Within r²SCAN, TiMg₆O₈ (space group Fm3̄m) is found to have a net moment of 0.00 μB/formula unit. β-cristobalite-like CO₂ was studied in r2SCAN+rVV10, where its net moment equals 0.00 μB/formula unit.